r2SCAN gives tetragonal K1 Li1 Pa2 S5 (I4/mcm) an other spins edge below the valence band top of 1.60 eV and an other spins edge above the conduction band bottom of 0.03 eV.
HSEsol gives rhombohedral Mg1 O1 (R3m) (lattice fixed to that of ZnO) a calculated band gap of 5.33 eV. Experimentally, unstrained Mg1 O1 (rock-salt, Fm-3m) has a band gap of 7.8 eV (approximate).
r2SCAN+rVV10 predicts that R-3 CaSnO3(01-12) on P63/mmc GaS(0001), fit 2 has a work of separation of 0.354 J/m², a shortest distance across of 3.04 Å and an interface dipole of 0.0815 eV.
r2SCAN+rVV10 gives orthorhombic Ca2 Cd1 Sb2 (Pnma) a net moment of 0.00 μB/atom.
an estimate of Ce³⁺'s light (r2SCAN+U ΔSCF and a learned potential's force constants) predicts that monoclinic Al1 Ca1 Hf1 La1 O6 (P2_1) has an estimated Stokes shift of Ce³⁺ of 0.36 eV and an estimated width of each of Ce³⁺'s two emission bands at 300 K of 243 meV.
r2SCAN gives orthorhombic Ba2 Pd2 Sr1 (Immm) a unscreened plasma energy of free electrons of 2.57 eV, a least unscreened plasma energy over polarisations of 2.19 eV, a lowest plasmon of 5.45 eV, a plasmonic quality −ε1/ε2 at 633 nm of 0.03, a sunlight absorbed by an opaque piece of 52 % and a daylight through a 10 nm film of 42 %.
DD-RSH-CAM predicts that Mg5Al6O14 (P-1) has a calculated band gap of 8.98 eV.
r2SCAN predicts that tetragonal Ba2 Cu1 Ga3 Pd4 (P-4m2) has a states at the Fermi level of 0.49 per eV per atom.
r2SCAN gives trigonal Al1 Ge1 P1 (P3m1) a static permittivity of 11.4.
r2SCAN predicts that Li2TlAsO4 (I-42m) has an energy of formation of -1.68 eV/atom.
HSE06 gives Sb in place of Si at the interface of CoSi2(001) on Si(001), sevenfold (1.69×10¹⁴ per cm²) (remark: a nearly equal site gives another shift; an idealized interface; the same calculation in r2SCAN failed its lab check) a shift of the electron barrier (doped less clean) of -0.04 eV.
Boltzmann equation in PET-MAD, on a structure that the potential relaxed and DFT didn't gives monoclinic Cu2 Ge1 Se3 (Cc) (temperature: 300) (remark: without scattering by electrons) a mean lattice thermal conductivity at 300 K by the Boltzmann equation in a learned potential of 3.95 W/(m K), a lattice thermal conductivity in its best direction at 300 K by the Boltzmann equation in a learned potential of 4.32 W/(m K), a lattice thermal conductivity in its worst direction at 300 K by the Boltzmann equation in a learned potential of 3.58 W/(m K), a ratio of the best direction's lattice thermal conductivity to the worst's at 300 K by the Boltzmann equation in a learned potential of 1.21, a mean lattice thermal conductivity with one isotope of each element at 300 K by the Boltzmann equation in a learned potential of 3.98 W/(m K) and a lattice thermal conductivity along a at 300 K by the Boltzmann equation in a learned potential of 4.21 W/(m K). Measurements on Cu2 Ge1 Se3 (Imm2) find a thermal conductivity of 2.4 W/(m K) (polycrystal, 298 K).
r2SCAN predicts that tetragonal Ge2 Ta1 (P4/nmm) has an absorption of a small sphere in water (400 to 700 nm) of 7.1 μm²/μm³ and an absorption of a small sphere in water (700 to 1350 nm) of 6.9 μm²/μm³.
r2SCAN gives cubic Ga1 Ir1 Mn1 Nb1 (F-43m) a net moment of 0.00 μB/atom.
r2SCAN predicts that tetragonal Ga1 Rh4 Si1 Zn2 (P4/mmm) has a bulk modulus of 221 GPa.
r2SCAN with HSE06 band edges gives Cl on the S site (Cl_S) in tetragonal S2 Sr1 (I4/mcm) (remark: further charges may be stable) an emission width at 300 K (electron capture at charge 0) of 0.43 eV.
r2SCAN predicts that rhombohedral B2 K2 O6 Pb1 (R-3m) has a mean Bader basin volume (K) of 17.7 Å³, a mean Bader basin volume (Pb) of 13.3 Å³, a mean Bader basin volume (B) of 1.7 Å³ and a mean Bader basin volume (O) of 15.5 Å³.
r2SCAN gives orthorhombic Pt1 Rh1 Ru1 V1 (Pmmm) a quadrupole coupling size (Ru) of 41.3 MHz, a highest NQR line (Ru) of 12.3 MHz, a field gradient Vzz (Rh) of 1.76 ×10²¹ V/m² and a field gradient's asymmetry (Rh) of 0.97.
r2SCAN+rVV10 predicts that orthorhombic Ag1 Cs2 S4 V1 (Fddd) has a bulk modulus of 20 GPa.
r2SCAN predicts that Cu at an interstitial site (Cu_i) in monoclinic Gd2MoO6 has a binding energy of one added Cu atom of -2.48 eV, a volume that one added Cu atom takes up of 10.1 Å³ and a change of the cell's net moment with one Cu atom added of 1 μB.
Boltzmann equation in r2SCAN gives Zn5SeS4 (I-4) (temperature: 300) a mean lattice thermal conductivity at 300 K by the Boltzmann equation in r2SCAN of 23.14 W/(m K), a lattice thermal conductivity in its worst direction at 300 K by the Boltzmann equation in r2SCAN of 21.85 W/(m K), a ratio of the best direction's lattice thermal conductivity to the worst's at 300 K by the Boltzmann equation in r2SCAN of 1.09, a mean width of the phonons, as a share of their frequency, at 300 K by the Boltzmann equation in r2SCAN of 1.55 % and a share of the lattice thermal conductivity that is tunnelling between modes at 300 K by the Boltzmann equation in r2SCAN of 0.76 %.
r2SCAN predicts that NiAs-type BeTe has a states at Fermi level with spin-orbit coupling of 0.12 per eV per atom.
r2SCAN gives YbAl2Si2 (P-3m1) a resistivity times mean free path along worst axis of 40.2 ×10⁻¹⁶ Ω m².
PBEsol predicts that CoPt4Ni4 (I4/mmm) has an energy of formation of -0.03 eV/atom.
r2SCAN gives triclinic As2 Cu1 O8 Zn2 (P-1) a bulk over shear modulus of 2.18, a longitudinal sound speed of 5.25 km/s, a transverse sound speed of 2.80 km/s, a mean sound speed of 3.13 km/s, a Debye temperature of 407 K and a minimum lattice thermal conductivity of 1.2 W/(m K).
PBEsol gives rhombohedral Ba1 I1 O6 Rb1 Sr1 (R3) (remark: doubtful) a hole mass (harmonic mean over directions) of 3.144 m_e.
r2SCAN predicts that monoclinic C2 K1 O6 Yb1 (C2/c) has a nearest neighbours (C–O) of 1.26 Å, a nearest neighbours (Yb–O) of 2.25 Å and a nearest neighbours (K–O) of 2.75 Å.
PET-OMat-S (machine-learned potential) predicts that CdSiPBi (I212121) (+2.4% uniaxial strain along [010]) has a volume of 27.8 Å³/atom.
r2SCANh gives orthorhombic Br1 Cl3 Sn2 (Cmcm) a calculated band gap of 3.61 eV.
HISS gives the (100) surface of Hf2Si (I4/mcm) (9.8 Å film) (remark: doubtful: it includes the strain energy of another functional's geometry) a surface energy of 2.94 J/m2.
PET-MAD-S 1.6 (machine-learned potential) gives MgRu2ZnGa2 (P-3m1) a bulk modulus of 139 GPa.
r2SCAN + spin-orbit coupling gives orpiment (As2S3) a valence spin splitting of 0.00 meV, a valence spin splitting coefficient α of 0.00 eV Å, a conduction spin splitting of 0.00 meV and a conduction spin splitting coefficient α of 0.00 eV Å.